r²SCAN run on trigonal SrCu₂S₂ (P-3m1) finished: total magnetic moment per atom = 0.00 μ_B/atom
r²SCAN run on orthorhombic CsTlBaTe₃ (Cmcm) finished: total magnetic moment per atom = 0.00 μ_B/atom
r²SCAN run on orthorhombic SrFeON (I2₁2₁2₁) finished: total magnetic moment per atom = 0.00 μ_B/atom
r²SCAN+rVV10 run on tetragonal Li₂HgSnTe₄ (I-4) finished: total magnetic moment per atom = 0.00 μ_B/atom
GGA-PBE run on trigonal SrZn₂P₂ (P-3m1) finished: total magnetic moment per atom = 0.00 μ_B/atom
r²SCAN run on monoclinic Bi₂AlReO₈ (Pm) finished: total magnetic moment per atom = 0.00 μ_B/atom
r²SCAN+rVV10 run on pyrite-type PtSb₂ finished: total magnetic moment per atom = 0.00 μ_B/atom
r²SCAN run on cubic Ba₂CaUO₆ (Fm-3m) finished: total magnetic moment per atom = 0.00 μ_B/atom
r²SCAN run on trigonal BaPb₂F₆ (P-31m) finished: total magnetic moment per atom = 0.00 μ_B/atom
r²SCAN run on tetragonal BaMnSbP (P4/nmm) finished: total magnetic moment per atom = 0.00 μ_B/atom
r²SCAN run on hexagonal Ca₂Ir₃Pt₃B₄ (P6/mmm) finished: total magnetic moment per atom = 0.00 μ_B/atom
r²SCAN run on cubic Mg₄Rh₃P (Im-3m) finished: total magnetic moment per atom = 0.00 μ_B/atom
r²SCAN+rVV10 run on hexagonal NiH₃AsO₆ (P6₃) finished: total magnetic moment per atom = 0.00 μ_B/atom
r²SCAN run on CaLaF5 (P4/mmm) finished: total magnetic moment per atom = 0.00 μ_B/atom
r²SCAN+rVV10 run on monoclinic K₃Cu₃Ta₂S₈ (C2/c) finished: total magnetic moment per atom = 0.00 μ_B/atom
r²SCAN run on Si2B3ON5 (Cm) finished: total magnetic moment per atom = 0.00 μ_B/atom